Calculated properties

AsPd2Se (P-6m2, #187) by r2SCAN+rVV10 -> magnetic moment 0.00 μB per formula unit
SrC2 (P2) by DFT-r2SCAN -> magnetic moment 0.00 μB per formula unit
CrCuSe4Sn (Imma, #74) by GAM (remark: other calculations of this phase find no net moment) -> net magnetic moment 2.99 μB/formula unit
CoNi5 (P4/mmm, #123) by DFT-r2SCAN -> magnetic moment 5.47 μB/formula unit
Ge2O5V2 (P-3m1, #164) by rev-vdW-DF2 (remark: another spin order may be lower) -> total magnetic moment 2.37 μB/formula unit
SSe2Ti2 (Immm, #71) by DFT-PBEsol -> total spin moment 0.00 μB per formula unit
Ca7Fe2O10 (R-3m, #166) by r2SCAN+U -> magnetic moment 0.00 μB per formula unit
Bi3LaTe6 (R3m, #160) by DFT-HSE06 -> net magnetic moment 0.00 μB/formula unit
rocksalt zirconium monoboride (Fm-3m, #225) by DFT-r2SCAN -> net moment per formula unit 0.00 μB
CoCu (Cmmm, #65) by DFT-PBEsol (remark: another spin order may be lower) -> net moment per formula unit 1.54 μB
CoFe4Ga2 (R-3m, #166) by DFT-HSE06 -> total magnetic moment 12.45 μB per formula unit
CoPt (Pm-3m, #221) by RPBE (remark: another spin order may be lower) -> net magnetic moment 2.36 μB per formula unit
Cu3Ni3Pt2 (Fmmm, #69) by DFT-r2SCAN (remark: another spin order may be lower) -> net moment 2.38 μB per formula unit
FePdB (Ima2) by DFT (LDA) (remark: another spin order may be lower) -> total magnetic moment 2.32 μB/formula unit
F6K2MgNi (P4/mmm, #123) by r2SCAN+U -> net moment 0.00 μB/formula unit
Ag4MoNi3 (R3m, #160) by N12 (remark: another spin order may be lower) -> net moment per formula unit 0.67 μB